formula, space group, functional, result, measured
Cu3Ba2LiO6, "Fmmm, orthorhombic", r²SCAN shifted to the HSE06 gap, "long-wavelength refractive index 2.14; ε_∞ 4.59; refractive index at 589 nm 2.44; double refraction at long wavelengths 0.150; Δn at 589 nm 0.268; E_onset (direct absorption, α = 1/μm) 2.11 eV", -
BiY3Pb4O14, "R-3m, rhombohedral", r²SCAN shifted to the HSE06 gap, "long-wavelength refractive index 2.23; ε_∞ 4.95; refractive index at 589 nm 2.33; double refraction at long wavelengths 0.009; Δn at 589 nm 0.006; E_onset (direct absorption, α = 1/μm) 3.38 eV", -
PdSe8Cl2, "Pbca, orthorhombic", r²SCAN+rVV10 shifted to the HSE06 gap, "long-wavelength refractive index 2.68; ε_∞ 7.18; refractive index at 589 nm 3.09; double refraction at long wavelengths 0.095; Δn at 589 nm 0.200; E_onset (direct absorption, α = 1/μm) 2.34 eV", -
Rb4Mn3SnCl12, Im-3m, r²SCAN+U+rVV10 shifted to the HSE06 gap, "long-wavelength refractive index 1.82; ε_∞ 3.31; refractive index at 589 nm 1.87; V-number 22; E_onset (direct absorption, α = 1/μm) 3.83 eV; theoretical absorption edge offset above E_g 0.13 eV", -
C9H14Br2N4, "P21/m, monoclinic", r²SCAN+rVV10 shifted to the HSE06 gap, long-wavelength refractive index 1.73; ε_∞ 3.00; refractive index at 589 nm 1.76; double refraction at long wavelengths 0.109; Δn at 589 nm 0.117; V-number 31, -
Y4Mo4O11, Pbam, r²SCAN+U shifted to the HSE06 gap, "long-wavelength refractive index 2.70; ε_∞ 7.27; refractive index at 589 nm 2.83; double refraction at long wavelengths 0.087; Δn at 589 nm 0.246; E_onset (direct absorption, α = 1/μm) 1.03 eV", -
indium(III) sulfide (In2S3), "Fddd, orthorhombic", r²SCAN shifted to the HSE06 gap, "long-wavelength refractive index 2.64; ε_∞ 6.99; refractive index at 589 nm 2.97; double refraction at long wavelengths 0.024; Δn at 589 nm 0.125; E_onset (direct absorption, α = 1/μm) 2.10 eV", "In2S3 (β, I41/amd): electronic permittivity = 6.5 (300 K, n-type); In2S3 (γ, P-3m1): refractive index = 3.06 (300 K, As-doped)"
Bi2FeO7Se2Cl3, "P21/m, monoclinic", r²SCAN+U+rVV10 shifted to the HSE06 gap, long-wavelength refractive index 2.19; ε_∞ 4.81; refractive index at 589 nm 2.28; double refraction at long wavelengths 0.058; Δn at 589 nm 0.070; V-number 16, -
lead monoxide (PbO), "Pmn21, orthorhombic", r²SCAN+rVV10 shifted to the HSE06 gap, long-wavelength refractive index 2.54; ε_∞ 6.43; refractive index at 589 nm 2.73; double refraction at long wavelengths 0.143; Δn at 589 nm 0.206; V-number 8.9, "PbO (litharge, P4/nmm): refractive index = 2.61; PbO (phase not stated): size of the birefringence = 0.13"
(CH3NH3)2KRuBr6, "P-3m1, trigonal", r²SCAN+rVV10 shifted to the HSE06 gap, "long-wavelength refractive index 1.87; ε_∞ 3.49; refractive index at 589 nm 2.10; double refraction at long wavelengths 0.062; Δn at 589 nm 0.330; E_onset (direct absorption, α = 1/μm) 2.09 eV", -
ScInS2, P63/mmc, r²SCAN shifted to the HSE06 gap, "long-wavelength refractive index 2.96; ε_∞ 8.78; refractive index at 589 nm 3.38; double refraction at long wavelengths 0.094; Δn at 589 nm 0.076; E_onset (direct absorption, α = 1/μm) 2.52 eV", -
IrTiYO6, "C2/c, monoclinic", r²SCAN shifted to the HSE06 gap, "long-wavelength refractive index 2.59; ε_∞ 6.73; double refraction at long wavelengths 0.530; Δn at 589 nm 2.776; E_onset (direct absorption, α = 1/μm) 1.71 eV", -
ZrBaN2, "I-42d, tetragonal", r²SCAN shifted to the HSE06 gap, long-wavelength refractive index 2.47; ε_∞ 6.08; refractive index at 589 nm 2.62; double refraction at long wavelengths 0.111; Δn at 589 nm 0.130; V-number 12, -
InY2O4Br, "Cmcm, orthorhombic", r²SCAN shifted to the HSE06 gap, long-wavelength refractive index 1.94; ε_∞ 3.75; refractive index at 589 nm 1.97; double refraction at long wavelengths 0.010; Δn at 589 nm 0.011; V-number 37, -
InCe2K3S6, "C2/m, monoclinic", r²SCAN+rVV10 shifted to the HSE06 gap, "long-wavelength refractive index 2.05; ε_∞ 4.20; refractive index at 589 nm 2.11; double refraction at long wavelengths 0.103; Δn at 589 nm 0.125; E_onset (direct absorption, α = 1/μm) 2.58 eV", -
AlBaNaF6, "Pna21, orthorhombic", r²SCAN shifted to the HSE06 gap, long-wavelength refractive index 1.42; ε_∞ 2.03; refractive index at 589 nm 1.43; double refraction at long wavelengths 0.007; Δn at 589 nm 0.007; V-number 110, -
Sm4GaSbS9, Aea2, r²SCAN shifted to the HSE06 gap, long-wavelength refractive index 2.64; ε_∞ 6.98; refractive index at 589 nm 2.83; double refraction at long wavelengths 0.122; Δn at 589 nm 0.162; V-number 11, -
MgPmNaBr6, "P-31c, trigonal", r²SCAN+rVV10 shifted to the HSE06 gap, long-wavelength refractive index 1.83; ε_∞ 3.34; refractive index at 589 nm 1.87; double refraction at long wavelengths 0.029; Δn at 589 nm 0.033; V-number 30, -
Ni4MgO8, "R-3m, rhombohedral", r²SCAN+U shifted to the HSE06 gap, "long-wavelength refractive index 2.57; ε_∞ 6.59; refractive index at 589 nm 2.85; double refraction at long wavelengths 0.438; Δn at 589 nm 0.564; E_onset (direct absorption, α = 1/μm) 2.51 eV", -
geikielite (MgTiO3), R-3, r²SCAN shifted to the HSE06 gap, long-wavelength refractive index 2.05; ε_∞ 4.21; refractive index at 589 nm 2.10; double refraction at long wavelengths 0.167; Δn at 589 nm 0.185; V-number 30, "refractive index = 2.19 (geikielite (hexagonal), mean index)"
FeMnMg14O16, "P4/mmm, tetragonal", r²SCAN+U shifted to the HSE06 gap, long-wavelength refractive index 1.76; ε_∞ 3.09; refractive index at 589 nm 1.78; double refraction at long wavelengths 0.014; Δn at 589 nm 0.017; V-number 50, -
SnZnTeO6, "P321, trigonal", r²SCAN shifted to the HSE06 gap, long-wavelength refractive index 1.94; ε_∞ 3.76; refractive index at 589 nm 1.98; double refraction at long wavelengths 0.043; Δn at 589 nm 0.042; V-number 34, -
C17H40N8O10, "C2, monoclinic", r²SCAN+rVV10 shifted to the HSE06 gap, long-wavelength refractive index 1.58; ε_∞ 2.51; refractive index at 589 nm 1.60; double refraction at long wavelengths 0.078; Δn at 589 nm 0.082; V-number 59, -
Sn3CdCu2S8, "R-3m, rhombohedral", r²SCAN shifted to the HSE06 gap, "long-wavelength refractive index 2.72; ε_∞ 7.38; refractive index at 589 nm 3.22; double refraction at long wavelengths 0.297; Δn at 589 nm 0.611; E_onset (direct absorption, α = 1/μm) 1.76 eV", -